Computed values

Crystal & Space group & Method & Energy separation between the spin-up and spin-down valence band maxima [eV] & CBM offset between the two spin channels [eV] \\
\hline
monoclinic Mg$_3$Mn$_2$Si$_4$O$_{14}$ & C2/c, No. 15 & r2SCAN+U & 0.57 & 1.18 \\